Calculations on HfMoS4 (space group Pm) with DFT (LDA) yield a formation energy of -1.2 eV/atom. Calculations on Zn2Cd3S2Te3 (space group Imm2) with PET-MAD-S 1.6+D3(BJ) (machine-learned potential) yield a formation energy of -0.7 eV/atom. With DFT-r2SCAN, we obtain for Ta8MoGa2Ge (space group Cccm) a formation energy of -0.2 eV/atom. With r2SCAN+rVV10, we obtain for Na2HfCl6 (space group R-3) a formation energy of -2.2 eV/atom. Experimentally, Na2HfCl6 (phase not stated) has a formation enthalpy of -1857 kJ/mol (298 K).